Simulation summary

Within HSE06 hybrid DFT, orthorhombic RuSi2 (Cmce) is found to have a calculated direct band gap of 1.14 eV and a calculated band gap with SOC of 1.15 eV.
Within GW (G₀W₀@r2SCAN), triclinic Mg2B2O5 is found to have a calculated direct band gap of 8.92 eV, a Z_VBM of 0.81 and a CBM quasiparticle weight Z of 0.87.